Calculated properties

MgZn3S4 (space group #139) / DFT-r2SCAN / magnetic moment: 0.00 μB per formula unit
scheelite-type lithium yttrium molybdate (space group #82) / DFT-HSE06 / net moment: 0.00 μB/formula unit